Computed values

When Ca6NiO8 in Fm-3m, cubic is calculated with DFT (r2SCAN), the formation energy per atom is -2.7 eV atom⁻¹.
When Rb2Mn3S4 in Ibam, orthorhombic is calculated with DFT-PBE, the formation energy per atom is -0.8 eV atom⁻¹.
We ran DFT-PBEsol on SrCaHfTiO6 in F-43m, cubic (remark: doubtful: it includes the strain energy of another functional's geometry) and found that its formation energy per atom is -3.3 eV atom⁻¹.
When YSbBr6 in P-31m, trigonal is calculated with HSE06+D3, the formation energy per atom is -1.3 eV atom⁻¹.
When In2GaAl2P5 in I-4m2 is calculated with r2SCAN+rVV10, the formation energy per atom is -0.5 eV atom⁻¹.
When Mn2FeO6 in P2_1/c, monoclinic is calculated with r2SCAN+U, the formation energy per atom is -1.6 eV atom⁻¹.
When WMoCSi in Pmm2, orthorhombic is calculated with r2SCAN+SOC, the formation energy per atom is 0.1 eV atom⁻¹.
We ran r2SCAN+rVV10 on Cs2NaAs7 in P1, triclinic and found that its formation energy per atom is -0.4 eV atom⁻¹.
We ran DFT-PBE on CsIr2GaSi in I4mm, tetragonal and found that its formation energy per atom is -0.2 eV atom⁻¹.
When Na2AlF5 in P4/mmm is calculated with r2SCAN+rVV10, the formation energy per atom is -3.4 eV atom⁻¹.
We ran r2SCAN+rVV10 on VO(OH) in P213 and found that its formation energy per atom is -2.0 eV atom⁻¹.
When TlLuTe2 in R-3m, rhombohedral is calculated with r2SCAN+rVV10, the formation energy per atom is -0.9 eV atom⁻¹.
When MgSc3B8 in P6/mmm, hexagonal is calculated with PET-OMAD-S (machine-learned potential), the formation energy per atom is -0.7 eV atom⁻¹.
When KAs4O6Br in P6/mmm, hexagonal is calculated with r2SCAN+rVV10, the formation energy per atom is -1.4 eV atom⁻¹.
We ran DFT-PBEsol on LiIrIn2 in Fm-3m, cubic and found that its formation energy per atom is -0.3 eV atom⁻¹.
When Ba3SbCl3 in Pm-3m, cubic is calculated with r2SCAN+rVV10, the formation energy per atom is -2.3 eV atom⁻¹.
When LiNi2Sn3 in P-6m2 is calculated with DFT-PBEsol, the formation energy per atom is -0.3 eV atom⁻¹.
When (H3O)H3SCl2 in Pm, monoclinic is calculated with r2SCAN+D4, the formation energy per atom is -0.6 eV atom⁻¹.
When Na23Tb3Mn10O36 in C2, monoclinic is calculated with r2SCAN+U, the formation energy per atom is -2.1 eV atom⁻¹.
We ran r2SCAN+rVV10 on La3Pt2 in Pm-3m, cubic and found that its formation energy per atom is -0.2 eV atom⁻¹.
We ran DFT (r2SCAN) on barium zinc tungstate in R-3m, rhombohedral and found that its formation energy per atom is -2.7 eV atom⁻¹.
In experiments on PdTe (P63/mmc), the formation enthalpy is -9 kcal/mol, or -0.195 eV/atom (298 K). We ran DFT (r2SCAN) on kotulskite (palladium monotelluride) in P6_3/mmc, hexagonal and found that its formation energy per atom is -0.4 eV atom⁻¹.
We ran r2SCAN+rVV10 on perovskite lanthanum tungsten nitride and found that its formation energy per atom is -1.3 eV atom⁻¹.
When LiCuAl in P6_3/mmc, hexagonal is calculated with DFT (r2SCAN), the formation energy per atom is -0.2 eV atom⁻¹.
We ran DFT-PBEsol on LiCa2CuSb4 in P-4m2, tetragonal and found that its formation energy per atom is -0.6 eV atom⁻¹.
When YRu3Si2 in P6/mmm, hexagonal is calculated with DFT-PBEsol, the formation energy per atom is -0.7 eV atom⁻¹.
We ran DFT (LDA) on NaAg2 in Fd-3m, cubic and found that its formation energy per atom is -0.1 eV atom⁻¹.
We ran PBE+U on BaSrCo2O5 in P4/mbm, tetragonal and found that its formation energy per atom is -2.0 eV atom⁻¹.
When MgPd2Ag in I4/mmm, tetragonal is calculated with DFT (r2SCAN), the formation energy per atom is -0.4 eV atom⁻¹.
We ran DFT (r2SCAN) on KNaAu2S4 in P4/m, tetragonal and found that its formation energy per atom is -0.6 eV atom⁻¹.
When ThPtSb in P4/nmm, tetragonal is calculated with DFT-PBE, the formation energy per atom is -0.8 eV atom⁻¹.
When Tl2PtBr4 in I4/mmm is calculated with rev-vdW-DF2, the formation energy per atom is -0.6 eV atom⁻¹.